First-principles data

When CaTiN2 (I-42d) (wavelength: 1064) is calculated with crystal optics for second-harmonic generation (r2SCAN's bands, shifted to HSE06's gap), the birefringence (λ = 1064 nm) is 0.048 and the shortest wavelength generated by phase-matched frequency doubling is 925 nm.

When SnH2B2O5 (Cm) (wavelength: 1064) is calculated with crystal optics for second-harmonic generation (r2SCAN+rVV10's bands, shifted to HSE06's gap), the birefringence (λ = 1064 nm) is 0.045 and the shortest wavelength generated by phase-matched frequency doubling is 433 nm.